Task: estimate the PBE+D3 result for thortveitite-type Cd2As2O7 in C2/m.
Answer: cell volume V 313.8 Å³ and number of formula units Z 2

Task: estimate the PET-OMat-S (machine-learned potential) result for SnPbAg2Cl6 in R3, No. 146.
Answer: unit cell volume (hexagonal axes) 870.8 Å³ and number of formula units Z 3